DFT results

[r2SCAN+U] triclinic Ba7CrB6O18 (P-1), at a temperature of 300 K: frequency at 50% cumulative lattice thermal conductivity = 42 1/cm, frequency at 90% cumulative lattice thermal conductivity = 126 1/cm
[HSE06 hybrid DFT] C2H7BF4N4O (P21/c): calculated energy gap = 6.61 eV